Simulation summary

Ba₂Fe₂P₂N (C2/m, monoclinic) was studied in r2SCAN, where its number of 2p electrons per nitrogen atom in filled states equals 4.4 and its band center ε_2p − E_VBM of occupied N states equals -3.29 eV.
Within r2SCAN, LaNi₂Ga₂ (P4/nmm, tetragonal) is found to have a number of 4s electrons per gallium atom in filled states of 1.2, an occupied Ga 4s band center relative to the Fermi level of -6.61 eV, a number of 4p electrons per gallium atom in filled states of 2.3 and an occupied Ga 4p band center relative to the Fermi level of -2.78 eV.
SnBr₄·5H₂O (C2/c, monoclinic) was studied in r²SCAN+rVV10, where its number of 1s electrons per hydrogen atom in filled states equals 0.4, its band center ε_1s − E_VBM of occupied H states equals -7.21 eV, its number of 4p electrons per bromine atom in filled states equals 5.4 and its band center ε_4p − E_VBM of occupied Br states equals -0.98 eV.
ZrMnFeP₂ (I-4m2, tetragonal) was studied in r2SCAN, where its number of 3p electrons per phosphorus atom in filled states equals 3.5 and its occupied P 3p band center relative to the Fermi level equals -5.56 eV.
Within r²SCAN+rVV10, Rb2KOBr (P4/mmm) is found to have a number of 4p electrons per bromine atom in filled states of 5.7 and a band center ε_4p − E_VBM of occupied Br states of -4.30 eV.
Within r²SCAN+U, BiMn₂O₂(PO₄) (Pnma, orthorhombic) is found to have a number of 3p electrons per phosphorus atom in filled states of 1.1, a band center ε_3p − E_VBM of occupied P states of -6.73 eV, a number of 2p electrons per oxygen atom in filled states of 5.1 and a band center ε_2p − E_VBM of occupied O states of -4.23 eV.
Nb₂FeRh₉ (P4/mmm, tetragonal) was studied in r2SCAN, where its number of 4d electrons per niobium atom in filled states equals 4.0, its occupied Nb 4d band center relative to the Fermi level equals -3.23 eV, its number of 3d electrons per iron atom in filled states equals 6.4, its occupied Fe 3d band center relative to the Fermi level equals -3.73 eV, its number of 4d electrons per rhodium atom in filled states equals 8.2 and its occupied Rh 4d band center relative to the Fermi level equals -2.95 eV.
Within r2SCAN, Pd12PtSn3 (P4/mmm) is found to have a number of 5p electrons per tin atom in filled states of 2.4 and an occupied Sn 5p band center relative to the Fermi level of -4.32 eV.
MgV₄O₉ (P4/n, tetragonal) was studied in r²SCAN+U, where its number of 3d electrons per vanadium atom in filled states equals 3.0, its band center ε_3d − E_VBM of occupied V states equals -3.35 eV, its number of 2p electrons per oxygen atom in filled states equals 4.9 and its band center ε_2p − E_VBM of occupied O states equals -3.94 eV.
Mg₄NiZn (I4/mcm, tetragonal) was studied in r2SCAN, where its number of 3d electrons per nickel atom in filled states equals 9.2, its occupied Ni 3d band center relative to the Fermi level equals -1.71 eV, its number of 3d electrons per zinc atom in filled states equals 10 and its occupied Zn 3d band center relative to the Fermi level equals -7.54 eV.
MgPd₆Cu₂ (P4₂/mnm, tetragonal) was studied in r2SCAN, where its number of 4d electrons per palladium atom in filled states equals 9.4, its occupied Pd 4d band center relative to the Fermi level equals -2.53 eV, its number of 3d electrons per copper atom in filled states equals 9.8 and its occupied Cu 3d band center relative to the Fermi level equals -2.08 eV.
FeNiPt (Amm2, orthorhombic) was studied in r2SCAN, where its number of 3d electrons per iron atom in filled states equals 6.5, its occupied Fe 3d band center relative to the Fermi level equals -3.62 eV, its number of 3d electrons per nickel atom in filled states equals 8.8, its occupied Ni 3d band center relative to the Fermi level equals -2.18 eV, its number of 5d electrons per platinum atom in filled states equals 9.1 and its occupied Pt 5d band center relative to the Fermi level equals -3.99 eV.
Within r²SCAN+rVV10, Y₅SbSe₅ (C2/m, monoclinic) is found to have a number of 4d electrons per yttrium atom in filled states of 2.0, a number of 5s electrons per antimony atom in filled states of 1.4, an occupied Sb 5s band center relative to the Fermi level of -10.27 eV, a number of 5p electrons per antimony atom in filled states of 3.9, an occupied Sb 5p band center relative to the Fermi level of -3.22 eV and a number of 4p electrons per selenium atom in filled states of 4.7.
KTl₂CeBr₆ (P2₁/c, monoclinic) was studied in r²SCAN+U, where its number of 3p electrons per potassium atom in filled states equals 6.0, its band center ε_3p − E_VBM of occupied K states equals -13.09 eV, its number of 6s electrons per thallium atom in filled states equals 2.0, its band center ε_6s − E_VBM of occupied Tl states equals -4.21 eV, its number of 6p electrons per thallium atom in filled states equals 0.7 and its number of 5d electrons per cerium atom in filled states equals 1.6.
Pd8Ga2Al (C2/m) was studied in r2SCAN, where its number of 4d electrons per palladium atom in filled states equals 9.3, its occupied Pd 4d band center relative to the Fermi level equals -2.91 eV, its number of 4s electrons per gallium atom in filled states equals 1.1, its occupied Ga 4s band center relative to the Fermi level equals -7.17 eV, its number of 4p electrons per gallium atom in filled states equals 2.0 and its occupied Ga 4p band center relative to the Fermi level equals -3.93 eV.
Eu₇H₁₂Br₂ (P-6, hexagonal) was studied in r2SCAN, where its number of 4p electrons per bromine atom in filled states equals 5.2 and its band center ε_4p − E_VBM of occupied Br states equals -5.84 eV.
C12H14N10O (P-1) was studied in r²SCAN+rVV10, where its number of 2p electrons per carbon atom in filled states equals 2.4, its band center ε_2p − E_VBM of occupied C states equals -5.08 eV, its number of 1s electrons per hydrogen atom in filled states equals 0.5, its band center ε_1s − E_VBM of occupied H states equals -6.60 eV, its number of 2p electrons per oxygen atom in filled states equals 5.0 and its band center ε_2p − E_VBM of occupied O states equals -3.54 eV.
BaLaPd₂Sb₂ (P-3m1, trigonal) was studied in r²SCAN+rVV10, where its number of 4d electrons per palladium atom in filled states equals 9.4, its occupied Pd 4d band center relative to the Fermi level equals -2.69 eV, its number of 5s electrons per antimony atom in filled states equals 1.6, its occupied Sb 5s band center relative to the Fermi level equals -9.20 eV, its number of 5p electrons per antimony atom in filled states equals 4.0 and its occupied Sb 5p band center relative to the Fermi level equals -2.24 eV.
Within r2SCAN, Ti₃TaMn₂ (P4/mmm, tetragonal) is found to have a number of 3d electrons per titanium atom in filled states of 2.9, an occupied Ti 3d band center relative to the Fermi level of -1.66 eV, a number of 5d electrons per tantalum atom in filled states of 4.2, an occupied Ta 5d band center relative to the Fermi level of -1.69 eV, a number of 3d electrons per manganese atom in filled states of 6.0 and an occupied Mn 3d band center relative to the Fermi level of -1.59 eV.
C₁₄H₁₃Cl₂NO₄ (P-1, triclinic) was studied in r²SCAN+rVV10, where its number of 2p electrons per nitrogen atom in filled states equals 3.8, its band center ε_2p − E_VBM of occupied N states equals -3.98 eV, its number of 3p electrons per chlorine atom in filled states equals 5.1 and its band center ε_3p − E_VBM of occupied Cl states equals -2.84 eV.
Within r²SCAN+U+rVV10, C10H22MnN4O16P4 (P-1) is found to have a number of 2p electrons per nitrogen atom in filled states of 3.2, a band center ε_2p − E_VBM of occupied N states of -6.93 eV, a number of 1s electrons per hydrogen atom in filled states of 0.5, a band center ε_1s − E_VBM of occupied H states of -7.83 eV, a number of 3d electrons per manganese atom in filled states of 5.2 and a band center ε_3d − E_VBM of occupied Mn states of -1.90 eV.
Within r2SCAN, YAsS (P4/nmm) is found to have a number of 4d electrons per yttrium atom in filled states of 1.9, a number of 4s electrons per arsenic atom in filled states of 1.7, an occupied As 4s band center relative to the Fermi level of -10.67 eV, a number of 4p electrons per arsenic atom in filled states of 3.4, a number of 3p electrons per sulfur atom in filled states of 4.7 and an occupied S 3p band center relative to the Fermi level of -3.08 eV.
Within r²SCAN+U, Bi₅Cu₂O₁₂ (C2/m, monoclinic) is found to have a number of 6s electrons per bismuth atom in filled states of 1.6, an occupied Bi 6s band center relative to the Fermi level of -8.72 eV, a number of 6p electrons per bismuth atom in filled states of 1.2, an occupied Bi 6p band center relative to the Fermi level of -4.29 eV, a number of 3d electrons per copper atom in filled states of 8.9 and an occupied Cu 3d band center relative to the Fermi level of -5.09 eV.
Within r2SCAN, Ba₂Pt₆ZnGe (C2/m, monoclinic) is found to have a number of 4s electrons per germanium atom in filled states of 1.5, an occupied Ge 4s band center relative to the Fermi level of -9.37 eV, a number of 4p electrons per germanium atom in filled states of 3.0 and an occupied Ge 4p band center relative to the Fermi level of -3.81 eV.
SrGaSn (P-6m2, hexagonal) was studied in r2SCAN, where its number of 5p electrons per tin atom in filled states equals 3.2 and its occupied Sn 5p band center relative to the Fermi level equals -3.00 eV.
Sr8As5Br (I-4) was studied in r²SCAN+rVV10, where its number of 4s electrons per arsenic atom in filled states equals 1.8, its band center ε_4s − E_VBM of occupied As states equals -9.17 eV, its number of 4p electrons per arsenic atom in filled states equals 5.0, its band center ε_4p − E_VBM of occupied As states equals -1.11 eV, its number of 4p electrons per bromine atom in filled states equals 5.7 and its band center ε_4p − E_VBM of occupied Br states equals -5.21 eV.